Calculations on CdO₂Rb₂ [Pbcn] with r²SCAN yield a density of states effective mass for electrons of 0.39 m0, a conduction-band effective DOS at room temperature of 6e+18 cm⁻³, a ΔE to next CB of 1.21 eV, an effective mass (holes) of 7.9 m0, a hole density-of-states effective mass of 12 m0 and an effective density of states for holes at room temperature of 1e+21 cm⁻³.
Calculations on tin incorporated on the magnesium sublattice (8-fold site) in ordered Mg₀.₆₂₅Zn₀.₃₇₅ [P6₃/mcm] (1 in every 20 substituted) with r²SCAN+SOC (remark: doubtful: it includes the strain energy of another functional's geometry) yield an energy of substitution of 0.34 eV.
In experiments on ZnS (phase not stated), the cohesive energy is 3.18 eV per atom (bulk 3D crystal) and the density is 4.09 g/cm³ (300 K). Calculations on 15R-zinc sulfide [R3m] with r²SCAN yield a hull distance of 0.0 meV/atom, an E_coh of 3.19 eV atom⁻¹ and a calculated density of 4.13 g/cm^3.
Calculations on B₂Ni₃W₃ [P6̄2m] with r²SCAN yield a modulus of rigidity of 161 GPa and an elastic modulus of 411 GPa.